Calculated properties

We ran PET-OMat-S (machine-learned potential) on GeSiC (Imm2) and found that its unit cell volume is 173.9 Å³ and its number of atoms in the cell is 12.
When Sc3Co7B2 (R-3m) is calculated with r²SCAN, the unit cell volume (hexagonal axes) is 429.8 Å³ and the number of atoms in the cell is 36.
When Co1 Ga2 Mg1 (Cmcm) is calculated with r²SCAN, the unit cell volume is 242.7 Å³ and the number of atoms in the cell is 16.
We ran PBE+D3(BJ) on ordered WSe1.5Te0.5 (P21/m) and found that its unit cell volume (12 atoms) is 252.9 Å³ and its volume per atom is 21.08 Å³.
When B2 Mo1 O6 (C2) is calculated with HSE, the unit cell volume (54 atoms) is 995.2 Å³.
When S2 Sn1 Zn1 (R-3m) is calculated with N12, the unit cell volume (hexagonal axes) is 235.7 Å³ and the number of formula units Z is 3.
When Hg2Zn2SSe3 (Pm) is calculated with SevenNet-l3i5 (machine-learned potential), the unit cell volume is 209.7 Å³, the number of atoms in the cell is 8 and the volume per atom is 26.21 Å³.
We ran HSEsol on Ge3 La2 Rh4 Zn1 (P-4m2) and found that its unit cell volume (Z = 1) is 179.2 Å³.
When RuPS (P21/c) is calculated with r²SCAN, the unit cell volume is 180.4 Å³ and the number of formula units Z is 4.
When CuS2 (Pnnm) is calculated with HSE, the unit cell volume is 99.34 Å³ and the number of formula units Z is 2.
We ran r²SCAN+rVV10 on Cu6 S9 Si1 Sn2 (C2) and found that its unit cell volume (36 atoms) is 678.6 Å³.
When Au2 N2 Zr3 (R-3m) is calculated with r²SCAN, the unit cell volume (hexagonal axes, 21 atoms) is 327.8 Å³.
We ran WC on Bi1 Nb1 O6 Sr2 (C2/m) and found that its unit cell volume is 295.5 Å³ and its number of atoms in the cell is 20.
When Al1 Pt4 Ti1 (Cmmm) is calculated with PET-MAD-S 1.6 (machine-learned potential), the unit cell volume is 182.3 Å³ and the number of atoms in the cell is 12.
When Cr2 Ta5 V1 (I4/mmm) is calculated with HSEsol, the unit cell volume is 247.4 Å³ and the number of atoms in the cell is 16.
We ran vdW-DF-cx on Al4 Ga3 La1 (P4/mmm) and found that its unit cell volume is 160.4 Å³ and its number of formula units Z is 1.
When Al8N4AsP3 (Cm) is calculated with r²SCAN, the unit cell volume (Z = 2) is 474.2 Å³ and the volume per atom is 14.82 Å³.
When TiMn2Ga5 (I4/mmm) is calculated with r²SCAN, the unit cell volume is 232.2 Å³ and the number of formula units Z is 2.
When MgAgSn (P63/mmc) is calculated with HSE (remark: doubtful: it relaxed to a cell whose proportions differ from the given one's by over 8%), the unit cell volume is 130.5 Å³, the number of atoms in the cell is 6 and the volume per atom is 21.76 Å³.
We ran PET-OMat-S (machine-learned potential) on Ag2 Mg1 Si1 Te4 (I-4) and found that its unit cell volume is 511.8 Å³ and its number of atoms in the cell is 16.
We ran r²SCAN on Cs1 K1 Mg1 Pb1 (Ama2) and found that its unit cell volume is 719.0 Å³ and its number of atoms in the cell is 16.
We ran HSE on Cd5 S1 Te4 (R3m) and found that its unit cell volume (hexagonal axes) is 997.7 Å³ and its number of formula units Z is 3.
When As1 Ga1 In5 N5 (Cm) is calculated with r²SCAN, the unit cell volume is 397.5 Å³ and the number of atoms in the cell is 24.
We ran r²SCAN on B2 Ni3 W3 (P-62m) and found that its unit cell volume (8 atoms) is 89.52 Å³.
When ordered W0.5Mo0.5S1.5Se0.5 (P3m1) is calculated with optB88-vdW, the unit cell volume (6 atoms) is 115.2 Å³.
We ran GGA-PBEsol on Mg1 Se3 Ti1 (R-3) and found that its unit cell volume (hexagonal axes, Z = 6) is 649.3 Å³ and its volume per atom is 21.64 Å³.
We ran GGA-PBEsol on Al3 As5 B1 In1 (R3m) and found that its unit cell volume (hexagonal axes) is 663.0 Å³ and its number of atoms in the cell is 30.
When Ce2CH2 (P-3m1) is calculated with r²SCAN+D4, the unit cell volume is 76.75 Å³, the number of formula units Z is 1 and the volume per atom is 15.35 Å³.
When As6 Ru7 U4 (Im-3m) is calculated with r²SCAN, the unit cell volume (Z = 2) is 581.7 Å³ and the volume per atom is 17.11 Å³.
When BiMg2AlO6 (R3) is calculated with HSE, the unit cell volume (hexagonal axes, Z = 3) is 319.5 Å³.
We ran GGA-PBE on β-lithium aluminide and found that its unit cell volume is 256.1 Å³ and its number of atoms in the cell is 16.
When ordered HgSe0.8Te0.2 (R3m) is calculated with r²SCAN+rVV10, the unit cell volume (hexagonal axes) is 903.3 Å³ and the number of atoms in the cell is 30.